Computed values

Within PBEsol, Ir2P2TeS [P21] is found to have a hole mass (harmonic mean over directions) of 0.464 m_e, a shear modulus (Hill average) of 112.2 GPa, a Young's modulus (Hill average) of 280.6 GPa, a highest zone-centre vibration of the computed cell of 431.3 cm⁻¹, an energy of mixing from IrPTe and IrPS in the P213 structure of 91.47 meV/atom and a Poisson's ratio (Hill average) of 0.250.
ScWN3 [P21/m] was studied in r2SCAN, where its hole mass (harmonic mean over directions) equals 0.630 m_e, its shear modulus (Hill average) equals 55.92 GPa, its Young's modulus (Hill average) equals 141.9 GPa, its Poisson's ratio (Hill average) equals 0.269 and its longitudinal speed of sound in a polycrystal equals 5.174 km/s.
Within MS-PBEl, AgGaTe2 [I-42d] (+0.5% biaxial strain in the (001) plane) is found to have a hole mass (harmonic mean over directions) of 0.118 m_e.
Within PBEsol, Rb2LiIrI6 [P-3m1] is found to have a hole mass (harmonic mean over directions) of 1.850 m_e, a shear modulus (Hill average) of 3.05 GPa, a Young's modulus (Hill average) of 8.25 GPa, an elastic constant C11 of 22.59 GPa, an elastic constant C12 of 7.62 GPa and an elastic constant C13 of 2.55 GPa.
Within r2SCAN, ordered MgGeP₀.₅As₀.₅Bi [C2] (remark: doubtful: the gap is so narrow that the bands may be inverted) is found to have a hole mass (harmonic mean over directions) of 0.074 m_e.
SnPt2Se6 [C2/m] was studied in r2SCAN+D3(BJ), where its hole mass (harmonic mean over directions) equals 0.479 m_e.
Within r2SCAN+rVV10, C₂₆H₁₀F₄S₄ [P2₁/c] (2 GPa) (remark: doubtful: the k-points may have missed a band edge, or a crossing of bands) is found to have a hole mass (harmonic mean over directions) of 4.110 m_e.
Pt3 S8 Sn1 [C2/m] ((100) plane strained biaxially by -1.2%) was studied in r2SCAN+rVV10 (remark: doubtful), where its hole mass (harmonic mean over directions) equals 0.913 m_e.
Al6 Ga1 P8 Sc1 [P3m1] was studied in mTASK, where its hole mass (harmonic mean over directions) equals 0.458 m_e.
Within PBEsol, Br6 Ca1 Mg1 Tl2 [R-3] is found to have a hole mass (harmonic mean over directions) of 3.640 m_e, a shear modulus (Hill average) of 7.83 GPa, a Young's modulus (Hill average) of 21.13 GPa, an elastic constant C11 of 39.08 GPa, an elastic constant C12 of 24.29 GPa and an elastic constant C13 of 16.45 GPa.
Within PBEsol, As1 Cs1 S2 [R-3m] is found to have a hole mass (harmonic mean over directions) of 0.533 m_e, a shear modulus (Hill average) of 29.91 GPa, a Young's modulus (Hill average) of 74.28 GPa, an elastic constant C11 of 87.55 GPa and an elastic constant C12 of 18.25 GPa.
Within SCAN, Al4 Sb2 Se1 Sn1 [I-42m] (with the lattice vectors of Ga₄SnSb₂Se) is found to have a hole mass (harmonic mean over directions) of 0.280 m_e.
Ga1 K3 O8 P2 [C2/m] was studied in LDA, where its hole mass (harmonic mean over directions) equals 1.931 m_e.
Be3 Se1 Te5 Zn3 [P3m1] was studied in r2SCAN, where its hole mass (harmonic mean over directions) equals 0.364 m_e.
Within r2SCAN, Ba2 S1 Se3 Si1 [P2₁] (remark: doubtful) is found to have a hole mass (harmonic mean over directions) of 0.973 m_e.
Al2 S1 Sn1 [I-42d] was studied in r2SCAN, where its hole mass (harmonic mean over directions) equals 1.193 m_e.
Within r2SCAN, Bi4 S7 Sn1 [Cm] (-4.5% [100] uniaxial strain, lateral dimensions fixed) is found to have a hole mass (harmonic mean over directions) of 0.351 m_e, an energy relative to the unstrained cell of 10.23 meV/atom and a uniaxial stress, positive in tension of -2.827 GPa.
ordered In₀.₄Ga₀.₂Al₀.₄N [Imm2] was studied in PBEsol, where its hole mass (harmonic mean over directions) equals 0.369 m_e, its shear modulus (Hill average) equals 82.13 GPa, its Young's modulus (Hill average) equals 212.2 GPa, its Poisson's ratio (Hill average) equals 0.292 and its Vickers hardness (empirical estimate) equals 12.40 GPa.
Within LDA, Al1 H6 Na1 Rb2 [Fm-3m] is found to have a hole mass (harmonic mean over directions) of 0.875 m_e.
Within HISS, F6 Ga2 Mo1 Na1 [Fm-3m] (remark: doubtful) is found to have a hole mass (harmonic mean over directions) of 7.096 m_e.
ordered Sc₀.₂₅Al₀.₇₅N [R3m] ((11-20) plane strained biaxially by -2.25%, remaining dimensions unchanged) was studied in AK13 (remark: doubtful), where its hole mass (harmonic mean over directions) equals 3.477 m_e.
Within r2SCAN, Au1 In2 O6 Sc1 [P-1] is found to have a hole mass (harmonic mean over directions) of 1.810 m_e, a highest zone-centre vibration of the computed cell of 658.1 cm⁻¹ and an energy of mixing from Sc3AuO6 and In3AuO6 in the P-1 structure of 25.21 meV/atom.
LaYO3 [P-6m2] (-0.8% biaxial strain in the (0001) plane) was studied in PBEsol, where its hole mass (harmonic mean over directions) equals 1.565 m_e, its energy relative to the unstrained cell equals 1.808 meV/atom and its mean in-plane stress, positive in tension equals -1.706 GPa.
Within MVS, Li1 Pd1 Si1 Y1 [F-43m] is found to have a hole mass (harmonic mean over directions) of 0.200 m_e.